DFT results

formula; symmetry; theory; remark; highest-frequency Γ mode without LO–TO splitting [cm⁻¹]
silver tin gallium fluoride (AgSnGaF6); P312, No. 149; DFT (PBEsol); without LO-TO splitting; 489